Computed values

Formula; Symmetry; Method; Number of electrons outside the atoms per formula unit
Y11Mg9Pt4; Cmmm; r²SCAN; 0.57